Computed values

Zr2CuAl2 (C2/m, monoclinic) was studied in DFT-r2SCAN, where its real part of the dielectric constant at a wavelength of 633 nm equals -2.2 and its Im(ε) at 633 nm equals 15.
Sc3NiPd (P21/m, monoclinic) was studied in DFT-r2SCAN, where its real part of the dielectric constant at a wavelength of 633 nm equals -1.8 and its Im(ε) at 633 nm equals 16.
Within DFT-r2SCAN, RhPdAgSn (F-43m) is found to have a real part of the dielectric constant at a wavelength of 633 nm of -3.5 and an Im(ε) at 633 nm of 14.
Sr2PdZn2 (Amm2, orthorhombic) was studied in DFT-r2SCAN, where its real part of the dielectric constant at a wavelength of 633 nm equals -9.6 and its Im(ε) at 633 nm equals 9.6.
Within r2SCAN+rVV10, Au4GaBi5 (C2/m) is found to have a real part of the dielectric constant at a wavelength of 633 nm of -20 and an Im(ε) at 633 nm of 26.
Ta3Nb3Rh2 (R32, rhombohedral) was studied in DFT-r2SCAN, where its real part of the dielectric constant at a wavelength of 633 nm equals -4.8 and its Im(ε) at 633 nm equals 37.
Li2PtP2 (P4/mbm) was studied in DFT-r2SCAN, where its real part of the dielectric constant at a wavelength of 633 nm equals 6.8 and its Im(ε) at 633 nm equals 2.7.
Within DFT-r2SCAN, Ca2Au4Zn3Al (P-4m2, tetragonal) is found to have a real part of the dielectric constant at a wavelength of 633 nm of -17 and an Im(ε) at 633 nm of 12.
Within DFT-r2SCAN, La6CO5 (C2/m, monoclinic) is found to have a real part of the dielectric constant at a wavelength of 633 nm of -1.2 and an Im(ε) at 633 nm of 2.8.
SrAu4Cd2 (I4/mmm, tetragonal) was studied in DFT-r2SCAN, where its real part of the dielectric constant at a wavelength of 633 nm equals -13 and its Im(ε) at 633 nm equals 28.
Within DFT-r2SCAN, Mo3Al2C (P4132) is found to have a real part of the dielectric constant at a wavelength of 633 nm of -4.1 and an Im(ε) at 633 nm of 21.
Th5GeSb4 (I4/m, tetragonal) was studied in r2SCAN+rVV10, where its real part of the dielectric constant at a wavelength of 633 nm equals 8.8 and its Im(ε) at 633 nm equals 6.6.
BaSrMg2Ge2 (P4mm) was studied in DFT-r2SCAN, where its real part of the dielectric constant at a wavelength of 633 nm equals 22 and its Im(ε) at 633 nm equals 15.
Within DFT-r2SCAN, Hf2TiNi3 (Pmmn, orthorhombic) is found to have a real part of the dielectric constant at a wavelength of 633 nm of 1.8 and an Im(ε) at 633 nm of 20.
Within DFT-r2SCAN, Tm6Ni2Sn (Immm, orthorhombic) is found to have a real part of the dielectric constant at a wavelength of 633 nm of -2.1 and an Im(ε) at 633 nm of 19.
Cu4Au2Zn (I4/mmm) was studied in DFT-r2SCAN, where its real part of the dielectric constant at a wavelength of 633 nm equals -14 and its Im(ε) at 633 nm equals 11.
Y2Pd3Ge4 (Cmce, orthorhombic) was studied in DFT-r2SCAN, where its real part of the dielectric constant at a wavelength of 633 nm equals -5.3 and its Im(ε) at 633 nm equals 20.
Y2RhIr3 (R-3m, rhombohedral) was studied in DFT-r2SCAN, where its real part of the dielectric constant at a wavelength of 633 nm equals -9.7 and its Im(ε) at 633 nm equals 37.
Within DFT-r2SCAN, MgHf4Ru5 (P4/mmm, tetragonal) is found to have a real part of the dielectric constant at a wavelength of 633 nm of 5.5 and an Im(ε) at 633 nm of 21.
Ti2MnFe (P4/mmm, tetragonal) was studied in DFT-r2SCAN, where its real part of the dielectric constant at a wavelength of 633 nm equals 3.7 and its Im(ε) at 633 nm equals 16.
HfCoRu2B (P4/mmm, tetragonal) was studied in DFT-r2SCAN, where its real part of the dielectric constant at a wavelength of 633 nm equals 15 and its Im(ε) at 633 nm equals 18.
Within DFT-r2SCAN, Y2RhGe3 (Pmm2, orthorhombic) is found to have a real part of the dielectric constant at a wavelength of 633 nm of 1.0 and an Im(ε) at 633 nm of 19.
Within DFT-r2SCAN, HfZr2P (Cmcm, orthorhombic) is found to have a real part of the dielectric constant at a wavelength of 633 nm of 2.2 and an Im(ε) at 633 nm of 25.
CeEu2Si4 (Immm) was studied in DFT-r2SCAN, where its real part of the dielectric constant at a wavelength of 633 nm equals 4.6 and its Im(ε) at 633 nm equals 11.